{"formula": "La4Cu6MgS10", "sg": "P-1", "xc": "DFT-r2SCAN", "compression modulus [GPa]": 79}
{"formula": "TaCu3", "sg": "Pmmn", "xc": "MACE-MPA-0 (machine-learned potential)", "compression modulus [GPa]": 182}
{"formula": "tetragonal YSi2", "xc": "DFT-PBEsol", "compression modulus [GPa]": 95}
{"formula": "KNaLiRhH6", "sg": "F-43m", "xc": "DFT-HSE06", "compression modulus [GPa]": 37}
{"formula": "CaZrN2", "sg": "R-3m", "xc": "DFT-r2SCAN", "compression modulus [GPa]": 175}
{"formula": "Y5Zn2Te", "sg": "I4/mcm", "xc": "DFT-r2SCAN", "compression modulus [GPa]": 56}
{"formula": "In2CrSbO8", "sg": "Cmmm", "xc": "r2SCAN+U", "compression modulus [GPa]": 196}
{"formula": "Ba2Y2Ge2O", "sg": "I4/mmm", "xc": "MACE-MPA-0+D3(BJ) (machine-learned potential)", "compression modulus [GPa]": 46}
{"formula": "LaMgPtGe2", "sg": "I-4m2", "xc": "DFT-r2SCAN", "compression modulus [GPa]": 100}
{"formula": "Y4PdPt3", "sg": "Pm", "xc": "DFT-r2SCAN", "compression modulus [GPa]": 105}
{"formula": "Ta6Nb5", "sg": "C2/m", "xc": "DFT-r2SCAN", "compression modulus [GPa]": 190}
{"formula": "CoTi2Te4", "sg": "C2/m", "xc": "DFT-PBEsol", "compression modulus [GPa]": 82}
{"formula": "Hf15Ti7RuWO48", "sg": "Cmm2", "xc": "DFT-r2SCAN", "compression modulus [GPa]": 223}
{"formula": "Sr2Ir2In", "sg": "C2/c", "xc": "DFT-r2SCAN", "compression modulus [GPa]": 71}
{"formula": "Al3NP2", "sg": "P3m1", "xc": "DFT-r2SCAN", "compression modulus [GPa]": 108}
{"formula": "Zr3PdN", "sg": "Cmcm", "xc": "DFT-r2SCAN", "compression modulus [GPa]": 163}